DFT results

According to r2SCAN meta-GGA, Ca$_{3}$BaSi$_{10}$O$_{6}$N$_{12}$ in P1 has a largest harvesting figure of 65.4 GPa.